Simulation summary

1. VSr₃O₆ in Cmc2₁, no. 36: r2SCAN (remark: without LO-TO splitting) highest zone-center phonon 850 cm⁻¹